Simulation summary

Formula & Symmetry & Functional & Result \\
\hline
Ba3Ta2O3S4 & P63 & PBEsol & volume of the unit cell 539.1 Å³; number of formula units Z 2 \\
Y$_3$Pd$_2$Au$_3$ & P4/mmm & r²SCAN & cell volume (Z = 1) 165.2 Å³ \\
SrBaNI & P$\bar{6}$m2 & PET-OMat-S (machine-learned potential) & unit cell volume 240.6 Å³; number of formula units Z 2; volume per atom 30.07 Å³ \\
TiAsS$_4$ & P2/m & r²SCAN+D3(BJ) & volume of the unit cell (6 atoms) 119.0 Å³ \\
anhydrous beryllium sulfate (BeSO$_4$) & I$\bar{4}$3d & r²SCAN & unit cell volume 878.4 Å³; number of atoms in the cell 72 \\
Fe$_3$GaSi$_2$ & P6/mmm & PBEsol & volume of the conventional unit cell (6 atoms) 78.37 Å³ \\
YZnSn$_2$ & P4/nmm & r²SCAN+rVV10 & volume of the unit cell (8 atoms) 183.1 Å³ \\
SnSiO$_4$ & C2 & rSCAN & conventional cell volume 422.6 Å³; number of atoms in the cell 24; volume per atom 17.61 Å³ \\
beta′-Mg$_9$Si$_5$ & - & r²SCAN & cell volume (28 atoms) 542.6 Å³ \\
Mg5AgAuZn5 & Pm & PET-OMAD-S (machine-learned potential) & conventional cell volume 210.8 Å³; number of atoms in the cell 12 \\
LaFeCoC$_2$ & I$\bar{4}$m2 & r²SCAN & unit cell volume 121.6 Å³; number of formula units Z 2 \\
V$_2$TaMoS$_8$ & P$\bar{6}$m2 & PBE+D3(BJ) & unit cell volume 208.6 Å³; number of atoms in the cell 12 \\
hafnium titanate (HfTiO$_4$) & P2$_1$2$_1$2 & MACE-MPA-0 (machine-learned potential) & unit cell volume 137.9 Å³; number of atoms in the cell 12 \\
PbZn$_2$S$_2$Se & P3m1 & SevenNet-0 (machine-learned potential) & cell volume V (Z = 2) 302.6 Å³ \\
CoPt$_8$ & I4/mmm & r²SCAN & volume of the unit cell 268.9 Å³; number of atoms in the cell 18; volume per atom 14.94 Å³ \\
EuTiO3 & I4/mcm & PBE & unit cell volume 240.2 Å³; number of formula units Z 4 \\
VCo2Si3 & R3m & SevenNet-0 (machine-learned potential) & cell volume (hexagonal axes, 18 atoms) 239.2 Å³ \\
ZrTiSi$_2$ & Pmn2$_1$ & PET-MAD-S 1.6 (machine-learned potential) & unit cell volume 130.1 Å³; number of formula units Z 2 \\
In$_6$WO$_{12}$ & R$\bar{3}$ & PBEsol & unit cell volume (hexagonal axes, 57 atoms) 703.3 Å³ \\
epsilon-HfH2 & I4/mmm & rev-vdW-DF2 & conventional cell volume 51.57 Å³; number of atoms in the cell 6 \\
Cd$_2$SeTe & P3m1 & LDA & cell volume V 118.9 Å³; number of atoms in the cell 4 \\
TaNi$_4$Ga & C2/m & PBEsol & cell volume 143.8 Å³; number of atoms in the cell 12; volume per atom 11.98 Å³ \\
Sc4As2S3 & C2/m & r²SCAN+rVV10 & conventional cell volume (108 atoms) 2247 Å³ \\
HfZrN & Cmmm & PET-OMat-S (machine-learned potential) & conventional cell volume (Z = 4) 190.0 Å³ \\
Ga3As2Sb & Imm2 & PBEsol & cell volume V (12 atoms) 294.3 Å³ \\
V$_2$PdNi$_3$ & P4/mmm & PBEsol & volume of the conventional unit cell 71.00 Å³; number of formula units Z 1 \\
Tl$_3$Cu$_2$O$_4$Br & P4/mmm & r²SCAN+rVV10 & volume of the unit cell 164.9 Å³; number of atoms in the cell 10 \\
Ba$_2$PtAgN & P4/mmm & WC & unit cell volume (5 atoms) 124.8 Å³ \\
Mn$_2$Co$_5$Ir$_{13}$ & P4/mmm & r²SCAN & unit cell volume (20 atoms) 266.8 Å³ \\
NiHfCl6 & R-3 & r²SCAN+U & volume of the unit cell (hexagonal axes, 24 atoms) 550.8 Å³ \\
TaW & Cmme & MS-PBEl & unit cell volume (Z = 4) 132.9 Å³ \\
orthorhombic caustic soda & - & rev-vdW-DF2 & volume of the conventional unit cell 129.5 Å³; number of formula units Z 4 \\